Compound; Space group; Case; Method; Result
marcasite FeTe2; Pnnm; Se on Te's site, in the growth that favours it most; r²SCAN with HSE06 band edges; formation energy for E_F in the middle of the band gap 0.47 eV
brownmillerite-type GaMnO₅Sr₂; -; (110) facet, outermost layer half a layer of Mn, subsurface SrO, from the bulk band edges; r²SCAN+U; surface electron affinity 2.83 eV
AgInMg; I4mm, No. 107; -; DFT-r2SCAN; "intraband plasma frequency 7.02 eV; Fermi velocity v_F (rms) 12.5 ×10⁵ m/s; interconnect figure of merit ρλ 13.4 ×10⁻¹⁶ Ω m²; lowest free-carrier plasma energy 3.42 eV; ω_p,max 8.25 eV; ρ × λ (best axis) 9.91 ×10⁻¹⁶ Ω m²"
Cr(NH3)4ICl2; C2/m; -; r²SCAN+U+rVV10; Cr spin moment magnitude (with SOC) 2.54 μB